DFT results

Formula; Symmetry; Method; Result
W2Pt2AgAu; Imma; DFT (PBEsol); "conventional cell volume (Z = 4) 378.1 Å³; volume per atom 15.75 Å³"
ordered In0.25Al0.75Sb; Pmm2; r2SCAN+D3(BJ)-ATM; "conventional cell volume 243.1 Å³; number of atoms in the cell 8"